Simulation summary

| compound | space group | case | functional | remark | result |
|---|---|---|---|---|---|
| RhSi/H-terminated diamond(111) Schottky contact | - | - | r²SCAN | - | specific interfacial energy 0.68 J/m^2 |
| ScTi9N9 | P-1, triclinic | - | r²SCAN | - | modulus of elasticity in shear 171 GPa; Young modulus 421 GPa |
| C10H10O4S2 | P-1 | - | HSE06+BSE | - | lowest direct exciton binding energy 1.336 eV; refractive index at 589 nm including excitonic effects 1.971 |
| ScMg3Cu8 | P3m1, trigonal | - | r²SCAN | - | optical dielectric constant (real part, 633 nm) -13; Im(ε) at 633 nm 16 |
| AgCd2InSe4 | I-42m, tetragonal | - | PET-OMAD-S+D3(BJ) (machine-learned potential) | - | minimum optical phonon frequency ω_min at the Γ point (imaginary modes negative) 30.07 cm⁻¹ |
| Sc2Ni2Sn | P4/mbm, tetragonal | - | PBEsol+SOC | - | superconducting energy gap 0.045 meV; λ_L 55 nm; coherence length ξ 1300 nm; γ (with electron-phonon mass enhancement) 12 mJ/(K² mol of formula units); spin-summed Fermi-level DOS 0.73 per eV per atom; Drude plasma energy 4.3 eV |
| Zn0.5Mg0.5S0.4375Se0.1875Te0.375/ZnxCd1−xSe (x = 0.5625) grown on Zn0.5Mg0.5S0.4375Se0.1875Te0.375(110) | - | - | HSE06+SOC | - | conduction-band offset (Zn0.5625Cd0.4375Se minus Zn0.5Mg0.5S0.4375Se0.1875Te0.375) -0.710 eV; valence-band offset (Zn0.5Mg0.5S0.4375Se0.1875Te0.375 minus Zn0.5625Cd0.4375Se) 0.0345 eV; computed energy gap of Zn0.5Mg0.5S0.4375Se0.1875Te0.375 2.48 eV; computed energy gap of Zn0.5625Cd0.4375Se 1.80 eV |
| LaCuIn6 | P4/mmm | - | r²SCAN | - | worst-axis resistivity scaling figure of merit ρ_0 × λ 32.7 ×10⁻¹⁶ Ω m² |
| Ti4Nb4Mo | I4/mmm, tetragonal | - | r²SCAN | - | spectral width of the hyperbolic regime 0.00 eV; average interband ε₂ between 800 and 2500 nm 67 |
| Sc4AuPSe2 | P2/m, monoclinic | - | r²SCAN | - | C44 53.8 GPa; C55 55.8 GPa; C66 44.3 GPa; C15 -19.5 GPa; C25 21.8 GPa; C35 2.4 GPa |
| MoSSe/MoSe2 heterobilayer | - | - | r2SCAN+rVV10 with HSE06 band edges | this method failed a lab check: barrier for holes | valence-band offset (MoSe2 minus MoSSe) -0.0313 eV |
| Cs3TaSe4 | Pnma, orthorhombic | - | HSE | - | computed band gap 3.31 eV |
| 1:2 ordered perovskite Ca3MgNb2O9 | - | - | r²SCAN | - | electron m* at 12° relative to the a axis 1.1 m_0; electron effective mass along b 1.7 m_0; effective electron mass at 12° to the ab-plane normal 2.0 m_0 |
| ordered Sr0.25Ca0.75Br2 | R-3m, rhombohedral | - | r2SCAN+SOC | - | electronic band gap at the r2SCAN+SOC level 4.86 eV |
| Ca6N2Se3 | R-3c, rhombohedral | - | r²SCAN | - | clamped-ion dielectric permittivity ε(∞) 5.38; phonon contribution to the static permittivity 9.31; refractive index 2.32; birefringence magnitude 0.009; below-gap reflectance 0.158; electronic contribution to the polarizability 34.0 Å³ per formula unit |
| ordered Sn0.2Ge0.8 | I4_1/a, tetragonal | indium at the tin position, 1 out of 6 | r²SCAN | - | unit cell dimension a 9.251 Å; lattice parameter c 5.863 Å; ⟨d_NN⟩ (dopant site, 4-fold coordination) 2.620 Å; ΔV/V (per-atom volumes) -0.055 % |
| CsZnBiBr6 | P-31c | - | PET-MAD-S 1.6 (machine-learned potential) | without LO-TO splitting | top zone-centre optical mode 186 cm⁻¹ |
| ScTiRuCo | P4mm, tetragonal | - | GGA-PBEsol | - | average volume per atom 14.3 A^3/atom |
| Y3Rh8Cu | R3m | - | r²SCAN | - | Im ε_inter at ħω = 0.5 eV 72; Im ε_inter at ħω = 0.75 eV 67; Im ε_inter at ħω = 1 eV 65; Im ε_inter at ħω = 1.25 eV 51; Im ε_inter at ħω = 1.5 eV 40; Im ε_inter at ħω = 2 eV 28 |
| LiGe3SbTe5 | R3m, rhombohedral | - | r²SCAN | - | average volume per atom 28.2 A^3/atom |
| IrNi3Cu4 | I4/mmm, tetragonal | pressurized to 15 GPa | GAM | - | mean density of states in a window of roughly ±0.2 eV centred on E_F 1.205 states/eV per atom; spin polarization P close to the Fermi level -64.33 %; largest local spin magnetic moment μ_spin 0.552 Bohr magnetons |
| cubic Fe(110)/zircon-type YVO4(100) | - | - | r2SCAN+rVV10 | - | shortest nearest-neighbor distance across the interface 1.91 Å; interfacial dipole 0.26 eV |
| Cu2TiTe3 | C2/m | Ti vacancy, in the growth that favours it most | r2SCAN with HSE06 band edges | - | defect formation energy E^f for a mid-gap Fermi level 0.89 eV |
| BiMnSe2I | C2/m, monoclinic | - | r2SCAN+rVV10 | - | computed band gap 1.54 eV |
| ZrTaAs | Pnma, orthorhombic | - | r²SCAN | - | principal EFG component V_zz at the Zr site 2.51 ×10²¹ V/m²; (V_xx − V_yy)/V_zz at the Zr site 0.89; magnitude of C_Q(Zr) 10.7 MHz; max. NQR freq. (Zr) 2.88 MHz; principal EFG component V_zz at the Ta site -14.9 ×10²¹ V/m²; (V_xx − V_yy)/V_zz at the Ta site 0.52 |
| PdTiO4 | I4_1md, tetragonal | nickel at the titanium position | HSE | further charges may be stable | E(0/-) - E_VBM 0.74 eV; E_CBM - E(0/-) 1.41 eV; E(-/2-) - E_VBM 1.09 eV; E_CBM - E(-/2-) 1.07 eV |
| Na2RuH2F8 | C2/m, monoclinic | Ru-99 Moessbauer spectrometry | r²SCAN | - | isomer shift at Ru nuclei with respect to a metallic Ru absorber -0.34 mm/s; quadrupole coupling eQV_zz at the Ru site 1.74 mm/s; principal EFG component V_zz at the Ru site 22.5 ×10²¹ V/m²; (V_xx − V_yy)/V_zz at the Ru site 0.41 |
| ordered Mg0.75Zn0.25O | P-6m2, hexagonal | -0.75% (0001) biaxial strain | rigid-ion Morse (force field) | - | strain energy per atom 1.089 meV/atom; average in-plane normal stress (+ tensile, − compressive) -2.127 GPa |
| Rb2UCl6 (dirubidium uranium hexachloride) | C2/m, monoclinic | - | r2SCAN+U | - | principal EFG component V_zz at the Rb site -1.13 ×10²¹ V/m²; (V_xx − V_yy)/V_zz at the Rb site 0.67; magnitude of C_Q(Rb) 3.63 MHz; max. NQR freq. (Rb) 1.95 MHz |
| RbTbO2 | R-3m, rhombohedral | - | r2SCAN+rVV10 | - | average volume per atom 17.1 A^3/atom |
| NbVGa2 | P4/mmm, tetragonal | - | r²SCAN | - | computed band gap 0.00 eV |
| HfI4 | C2/c | interstitial I | r2SCAN+rVV10 with HSE06 band edges | - | zero-phonon line (ZPL) for electron capture at q = 0 1.51 eV; lattice reorganization energy λ (e⁻ capture, initial q = 0) 0.44 eV; mean phonon energy E_ph for capture of an electron by the 0 charge state 16 meV; lower limit of the Huang-Rhys parameter for electron capture at q = 0 27.5; classical activation energy for non-radiative electron capture by a centre of charge 0 0.66 eV; peak photon energy emitted if electron capture by the 0 charge state is radiative 1.07 eV |